Ba2N2Se (space group No. 15) by r2SCAN+rVV10 => unit cell volume (20 atoms) 509.4 Å³
BeAg2SnSe4 (space group No. 121) by r2SCAN meta-GGA => volume of the unit cell 391.5 Å³, number of atoms in the cell 16, volume per atom 24.47 Å³
Ca2LaGeP (space group No. 99) by r2SCAN meta-GGA => cell volume 165.9 Å³, number of atoms in the cell 5
Zn2Hg6SeSTe6 (space group R3m) by DFT (PBEsol) => volume of the unit cell (hexagonal axes) 1483 Å³, number of atoms in the cell 48, volume per atom 30.90 Å³
Cs2Rb2Au2PAs (space group No. 6) by PET-OMat-S (machine-learned potential) => unit cell volume (8 atoms) 289.5 Å³
Ba3AlO5 (space group No. 140) by r2SCAN+rVV10 => cell volume V 599.8 Å³, number of formula units Z 4
InBr2Cl (space group No. 5) by SevenNet-l3i5+D3(BJ) (machine-learned potential) => volume of the conventional unit cell (Z = 4) 481.5 Å³
Ag2Ga2TeSe3 (space group C2) by HSE06 hybrid DFT => cell volume V 424.1 Å³, number of atoms in the cell 16
NbCo2Al (space group No. 123) by DFT (PBE) => unit cell volume (Z = 1) 51.40 Å³
Al3BP3N (space group No. 25) by HSE06 hybrid DFT => volume of the unit cell (16 atoms) 247.6 Å³
tetragonal WSi2 (space group No. 139) by DFT (PBE) => conventional cell volume 81.99 Å³, number of formula units Z 2
MoWFe2Ga4Ge4 (space group No. 121) by MACE-MPA-0 (machine-learned potential) => cell volume V 374.9 Å³, number of formula units Z 2